First-principles data

C<sub>3</sub>Mo<sub>2</sub>Pr<sub>2</sub> (space group P2<sub>1</sub>/c, no. 14) | r2SCAN | CIE 1976 lightness: 73 | colour parameter a*: 0.00 | CIE 1976 b* coordinate: 2 | CIELAB chroma C*: 2